Calculated properties

Compound & Space group & System & Method & Remark & Result \\
\hline
Rh(001) bonded to Pd-ended delafossite-type PdCoO2(0001) & - & - & r²SCAN+rVV10 & - & work of separation W_sep 4.72 J/m^2; Wad (capped at 2γ_metal) 4.72 J/m^2; contact angle (CA) 58 °; equilibrium interface separation deq 2.13 angstrom \\
monoclinic AlC4N2H4Br3 & C2/c, #15 & - & r²SCAN+rVV10 & - & RMS atomic displacement (N, a axis, 298 K) 0.136 angstrom; N rms displacement from equilibrium along b, ⟨u_b²⟩^(1/2), at 298 K 0.159 angstrom; r.m.s. amplitude of thermal vibration of N along the c-axis at T = 298 K 0.140 angstrom; RMS atomic displacement (H, a axis, 298 K) 0.280 angstrom; H rms displacement from equilibrium along b, ⟨u_b²⟩^(1/2), at 298 K 0.238 angstrom; r.m.s. amplitude of thermal vibration of H along the c-axis at T = 298 K 0.233 angstrom \\
SrSc2O4 & Cmcm & neutral Sc vacancy, 42-atom cell, from the pure elements & r²SCAN+D3(BJ) & - & energy of formation 13.71 eV \\
bilayer with BiOBr on top of GeS & - & - & r²SCAN+rVV10 with HSE06 band edges & this method failed a lab check: barrier for holes & valence band offset ΔEv (positive if lower in BiOBr) 2.457 eV \\